First-principles data

| Compound | Symmetry | Method | Remark | Energy of the first plasmon for the polarisation of highest conductivity or averaged over polarisations [eV] |
|---|---|---|---|---|
| KIn2Sb2 | C2/m, #12 | r2SCAN+rVV10, for the best-conducting or the mean polarisation | above a zero of ε1 at 1.06 eV that is too damped to count | 11.85 |